Computed values

At the r²SCAN level, Ba3Sc2O5Se in P4/mmm, No. 123 shows a highest phonon frequency of 778 cm-1, a highest longitudinal phonon frequency at gamma of 778 cm-1, a mean phonon frequency of 251 cm-1, a Debye temperature of the mean phonon frequency of 482 K, a widest phonon gap of 63 cm-1 and a zero point energy of 46.8 meV/atom.